Q: What does r²SCAN give for MoCrFe (Imma)?
A: The main component V$_{zz}$ of the EFG tensor at Mo is 0.58 ×10²¹ V/m², the (V$_{xx}$ − V$_{yy}$)/V$_{zz}$ at the Mo site is 0.07, the Mo NQCC (absolute value) is 0.307 MHz, the Mo NQR frequency ν$_{NQR}$ (highest line) is 0.092 MHz, the main component V$_{zz}$ of the EFG tensor at Cr is -1.74 ×10²¹ V/m² and the (V$_{xx}$ − V$_{yy}$)/V$_{zz}$ at the Cr site is 0.15.

Task: estimate the r²SCAN result for Ti$_{2}$NiZn (P4mm).
Answer: ratio of absorption cross-section to particle volume for a small sphere suspended in water at wavelengths of 400 to 700 nm 12 μm²/μm³ and ratio of absorption cross-section to particle volume for a small sphere suspended in water at wavelengths of 700 to 1350 nm 4.2 μm²/μm³

Q: What does r²SCAN+rVV10 give for dehydroxylated pyrophyllite (Al$_{2}$Si$_{4}$O$_{11}$) (P-1) (remark: without LO-TO splitting)?
A: The highest phonon wavenumber at q = 0 (without LO–TO splitting) is 1136 cm-1.

Task: estimate the r²SCAN+U result for YTi7O12 (C2/c).
Answer: D$_{calc}$ 4.45 g/cm³ and energy above the lowest-energy combination of other phases 41 meV per atom

Q: What does HSE06 + spin-orbit coupling give for holes in Ca2Mg5Si8O22F2 (C2/m)?
A: The Seebeck coefficient at 300 K and a carrier concentration of 1e+18 cm⁻³ is 690 uV/K, the Seebeck coefficient at 300 K and a carrier concentration of 1e+19 cm⁻³ is 492 uV/K, the Seebeck coefficient at 300 K and a carrier concentration of 1e+20 cm⁻³ is 293 uV/K and the Seebeck coefficient at 300 K and a carrier concentration of 1e+21 cm⁻³ is 94 uV/K.

Task: estimate the r²SCAN+rVV10 result for the (110) surface of zinc-blende CdSe (F-43m).
Answer: γ$_{surf}$ 0.48 J m-2

Task: estimate the r²SCAN+rVV10 with HSE06 band edges result for cadmium on the aluminum site (CdAl) in defect chalcopyrite CdAl$_{2}$Te$_{4}$ (I-4) (2c lattice site at (0, 0.5, 0.25) in reduced coordinates) (remark: further charges may be stable).
Answer: no-phonon line energy for electron trapping by the defect in charge state 0 2.12 eV, Franck–Condon shift for electron capture at charge 0 0.26 eV, mean phonon energy ħω for electron capture at q = 0 18 meV, lower-bound Huang-Rhys factor for capture of an electron by the defect with charge 0 14.4, classical ΔE$_{b}$ for nonradiative electron capture at charge 0 3.38 eV and luminescence band maximum for radiative capture of an electron by the defect with charge 0 1.86 eV

Task: estimate the r²SCAN result for TiCuGa (P6$_{3}$/mmc).
Answer: volume dependence of the magnetic moment, ∂ln m/∂ln V 2.13 and incompressibility K 133 GPa

Task: estimate the r²SCAN+U result for AgCuNi2F8 (Cmmm).
Answer: on-site magnetic moment m_Ag -0.56 μB, on-site magnetic moment m_Cu -0.83 μB and on-site magnetic moment m_Ni 1.72 μB

Q: What does r²SCAN+U+rVV10 give for RbCrCl$_{3}$ (P-1)?
A: The main component V$_{zz}$ of the EFG tensor at Rb is 2.81 ×10²¹ V/m², the (V$_{xx}$ − V$_{yy}$)/V$_{zz}$ at the Rb site is 0.47, the Rb NQCC (absolute value) is 9.06 MHz and the Rb NQR frequency ν$_{NQR}$ (highest line) is 4.69 MHz.

Task: estimate the r²SCAN result for barium aluminum niobate (Fm-3m) (600 K).
Answer: heat-carrier mean free path (median) 18 nm, thermal-conductivity-weighted median phonon group velocity 3.6 km s⁻¹ and median relaxation time of heat-carrying phonons 4.1 ps

Task: estimate the r²SCAN with HSE06 band edges result for yttrium on the germanium site (YGe) in Y$_{3}$CuGeSe$_{7}$ (P6$_{3}$) (remark: further charges may be stable).
Answer: acceptor ionization energy (0/-1) 0.29 eV and E$_{CBM}$ - E(0/-1) 1.77 eV

Task: estimate the r²SCAN+rVV10 with HSE06 band edges result for sulfur on the silicon site (SSi) in GeSiS$_{3}$ (P2$_{1}$/c).
Answer: E(+2/+1) - E$_{VBM}$ 0.37 eV, E$_{CBM}$ - E(+2/+1) 2.53 eV, E(+1/0) - E$_{VBM}$ 0.63 eV, donor ionization energy (+1/0) 2.27 eV, E(-1/-2) - E$_{VBM}$ 1.60 eV and E$_{CBM}$ - E(-1/-2) 1.30 eV

Task: estimate the r²SCAN+rVV10 with HSE06 band edges result for a substitutional hafnium impurity at the tungsten site (HfW) in 2H-tungsten disulfide (in the growth regime where the defect forms most readily).
Answer: defect formation energy at mid-gap 1.16 eV

Task: estimate the r²SCANh result for TaNi3 (P21/m).
Answer: formation energy per atom -0.33 eV/atom

Q: What does r²SCAN+U+rVV10 give for the (100) surface of TaVO5 (P21/c)?
A: The surface ionisation energy is 9.15 eV.

Task: estimate the r²SCAN with hybrid band edges result for the GaN–amorphous Be$_{0.6}$La$_{0.4}$O$_{1.03}$N$_{0.11}$ interface (remark: a learned potential made the glass; this method failed a lab check: barrier for electrons).
Answer: electron tunneling barrier 1.811 eV

Task: estimate the r²SCAN result for YScSb (I4/mmm).
Answer: elastic stiffness constant C$_{33}$ 141.8 GPa, elastic stiffness constant C$_{44}$ 42.54 GPa, polycrystalline Poisson's ratio ν (Hill average) 0.260, longitudinal sound velocity v$_{l}$ (polycrystalline) 4.870 km s⁻¹, transverse elastic wave velocity in the polycrystal 2.775 km s⁻¹ and Debye temperature from elastic wave velocities 310.8 K

Q: What does r²SCAN+D3(BJ) give for C18H16Cl2N4Pd (P-1) (at 2 GPa) (remark: doubtful)?
A: The direction-averaged hole mass m$_{h}$ (harmonic mean) is 4.350 m_0.

Q: What does HISS give for BeCdSeTe (Pmm2)?
A: The min. optical phonon freq. at Γ (imag. as negative) is 72.04 cm-1.

Task: estimate the SG4 result for the (11-20) surface of In4GaTe3Se2 (R-3m) (8.4 Å film).
Answer: computed energy gap 0.00 eV

Q: What does r²SCAN give for NbVAl$_{2}$ (I4/mmm)?
A: The real dielectric function ε$_{1}$(633 nm) is -4.0 and the ε$_{2}$ at 633 nm is 17.

Q: What does HSE give for FeC4O4 (Ibam)?
A: The computed energy gap is 3.18 eV.

Task: estimate the r²SCAN result for MgAg2Au (P4/mmm).
Answer: unscreened Drude ħω_p 8.38 eV, unscreened plasma energy (minimum over polarisation directions) 8.22 eV, localised surface plasmon Q factor (−ε$_{1}$/ε$_{2}$) for 633 nm light 2.3, solar absorptance of an opaque sample 14 %, visible light transmittance of a 10 nm film 39 % and width of the hyperbolic region 0.00 eV